Compound; Symmetry; Functional; Result
WAl2; #69; r2SCAN+SOC; "conventional cell volume (12 atoms) 182.0 Å³; volume per atom 15.16 Å³"
Sc4Pd3PtZn2; Cm; HISS; conventional cell volume (20 atoms) 362.5 Å³
Pt5AuSn2; I4mm; r2SCAN; conventional cell volume (48 atoms) 798.7 Å³
NbCdI4; #12; LDA; "conventional cell volume 376.3 Å³; number of formula units Z 2"
BaAu2Al3; #191; PBEsol; "conventional cell volume 124.3 Å³; number of formula units Z 1"
Ba3HfO5; #140; PBE; conventional cell volume (Z = 4) 693.3 Å³
Cs2AgAuCl6; I4/mmm; r2SCAN; conventional cell volume (20 atoms) 594.8 Å³
vacancy-ordered double perovskite Rb2PtI6; -; PBEsol; "conventional cell volume (Z = 4) 1387 Å³; volume per atom 38.53 Å³"
B11 TiAg; P4/nmm; PBEsol; "conventional cell volume 66.29 Å³; number of formula units Z 2"
Mg2SbS2; #194; PBE+D3(BJ); "conventional cell volume 229.9 Å³; number of atoms in the cell 10"
LuBiH2O2S2; #6; HSE06; conventional cell volume (8 atoms) 129.5 Å³
Zr2N2S; P63/mmc; HSE06; conventional cell volume (10 atoms) 144.0 Å³
NaLi6Pb8Cl24; C2; HSEsol; conventional cell volume (156 atoms) 4273 Å³
CsRbLi4AsP; #25; PET-MAD-S 1.6+D3(BJ) (machine-learned potential); conventional cell volume (8 atoms) 194.5 Å³
Sc2SbS; R-3m; SevenNet-l3i5 (machine-learned potential); conventional cell volume (hexagonal axes, 12 atoms) 258.1 Å³
PbBr2; #136; LDA; conventional cell volume (Z = 2) 214.1 Å³